Computed values

Within r2SCAN, quasi-harmonic to first order, Sc<sub>6</sub>Al<sub>2</sub>O (space group Fm-3m, No. 225) is found to have a mean linear thermal expansion at 300 K by r2SCAN of 11.0 10⁻⁶/K, a mean linear thermal expansion from 300 to 1000 K by r2SCAN of 12.0 10⁻⁶/K, a mean Grüneisen parameter at 300 K by r2SCAN of 1.35 and a thermal pressure coefficient at 300 K by r2SCAN of 2.72 MPa/K.
Within r2SCAN, quasi-harmonic to first order, BaBeSiO<sub>4</sub> (space group Cm, No. 8) is found to have a mean linear thermal expansion at 300 K by r2SCAN of 10.6 10⁻⁶/K, a mean linear thermal expansion from 300 to 1000 K by r2SCAN of 12.2 10⁻⁶/K, a mean Grüneisen parameter at 300 K by r2SCAN of 1.44 and a thermal pressure coefficient at 300 K by r2SCAN of 2.87 MPa/K.